crystal	symmetry	system	method	remark	result
rhombohedral As4 Ga3 In4 Sb3	R3m	-	DFT-PBEsol	-	V/N 28.4 A^3/atom
orthorhombic Ba1 Pt1 Zn3	Imma	-	DFT (r2SCAN)	-	bulk elastic modulus 63 GPa
tetragonal MgGeP2 (magnesium germanium diphosphide)	I-42d	pressure: 1.5 GPa	hybrid DFT (HSE06)	-	lowest zone-center optical phonon frequency (negative if imaginary) 111.4 cm-1
Li4IrO5	P-1	-	r2SCAN shifted to the HSE06 gap	-	calculated offset of the absorption onset above the band gap 0.06 eV; direct optical absorption onset E_onset at 10 μm⁻¹ 2.26 eV; α_dir(589 nm) 0.00 per μm; ideal PCE at 0.5 μm absorber thickness (direct transitions only) 18.3 %
monoclinic Cl1 I1 Pa1	C2/m	-	hybrid DFT (HSE06)	-	calculated electronic band gap of a single layer 0.31 eV
monoclinic B2 Ba2 Ca1 O6	C2/m	-	DFT (r2SCAN)	-	enthalpy of formation -3.10 eV/atom
rhombohedral S1 Te1 V1	R-3m	-	hybrid DFT (HSE06)	-	calculated E_g 0.00 eV
vistepite (Mn4SnH2Si4B2O18)	-	119Sn Mössbauer spectroscopy	DFT (r2SCAN)	-	isomer shift at Sn nuclei (CaSnO3 or SnO2 standard) 0.03 mm/s; electric quadrupole splitting at the tin nucleus 0.37 mm/s; electric field gradient V_zz at Sn -3.99 ×10²¹ V/m²; Sn-site field-gradient asymmetry parameter 0.89
orthorhombic Ca1 P1 Sb1 Sr1 Zn1	Cmc2_1	-	r2SCAN+rVV10	-	r.m.s. amplitude of vibration of zinc parallel to the a axis at 298 K 0.098 Å; rms displacement of Zn along the b axis at 298 K 0.132 Å; rms displacement of Zn along c at 298 K 0.120 Å; r.m.s. amplitude of vibration of antimony parallel to the a axis at 298 K 0.089 Å; rms displacement of Sb along the b axis at 298 K 0.100 Å; rms displacement of Sb along c at 298 K 0.106 Å
rhombohedral Ge2 O3	R-3	p-type conduction	r2SCAN + SOC	-	S at carrier concentration 1e+18 cm⁻³ and T = 900 K 608 μV/K; S at carrier concentration 1e+19 cm⁻³ and T = 900 K 411 μV/K; S at carrier concentration 1e+20 cm⁻³ and T = 900 K 224 μV/K; S at carrier concentration 1e+21 cm⁻³ and T = 900 K 112 μV/K
a-Y0.6Er0.4O1.5/SiGe stack	-	-	r2SCAN with hybrid band edges	a learned potential made the glass; this method failed its lab check; 4f levels left out	ΔE_c (insulator relative to the semiconductor) 1.859 eV; ΔE_v (semiconductor relative to the insulator) 2.867 eV
orthorhombic Au1 C1 Hf2	Cmcm	-	DFT (r2SCAN)	-	N_5d(E_F) of Hf in states/(eV·Hf atom) 0.73; N_5d(E_F) of Au in states/(eV·Au atom) 0.090; N_2p(E_F) of C in states/(eV·C atom) 0.11
orthorhombic Fe1 Ga1 Mg1 O4	Imma	-	r2SCAN+U	-	site-averaged Fe spin moment (incl. induced contributions) 5 μB
orthorhombic Al1 Ga2 Sc3	Cmmm	-	DFT (r2SCAN)	-	absolute value of the nuclear quadrupole coupling constant of aluminum 0.832 MHz; frequency of the uppermost Al NQR line 0.242 MHz
tetragonal Fe1 Ta1 Zr2	P4mm	-	DFT (r2SCAN)	-	optical dielectric constant (real part, 633 nm) -4.9; imaginary permittivity ε″ at 633 nm 25
tetragonal B2 Co2 Sr1	I4/mmm	-	DFT (r2SCAN)	-	number of electrons in occupied 3d states per Co atom 7.9; occupied Co 3d band centre relative to E_F -2.32 eV; number of electrons in occupied 2p states per B atom 2.7; occupied B 2p band centre relative to E_F -3.32 eV